Computed values

ferropseudobrookite (Ti2FeO5); r2SCAN; volume of the conventional unit cell (Z = 4) 366.4 Å³
InCu2Lu2 (P4/mbm); PBEsol; volume of the conventional unit cell (10 atoms) 192.2 Å³
C17H15BF2N2O2 (P-1); r2SCAN+rVV10; volume of the conventional unit cell 727.7 Å³; number of formula units Z 2
CoFe3B2 (Cmmm); r2SCAN; volume of the conventional unit cell (24 atoms) 215.8 Å³; volume per atom 8.990 Å³
CoRu3NbTi3 (P4mm); r2SCAN; volume of the conventional unit cell (8 atoms) 116.0 Å³; volume per atom 14.50 Å³
ZnSiN2 (R3m); RPBE; volume of the conventional unit cell (hexagonal axes, Z = 3) 132.3 Å³; volume per atom 11.03 Å³
PbZn2Se4 (I-42m); MS1; volume of the conventional unit cell 377.6 Å³; number of formula units Z 2; volume per atom 26.97 Å³
CaAlSiN3 (Cc); rev-vdW-DF2; volume of the conventional unit cell (24 atoms) 283.0 Å³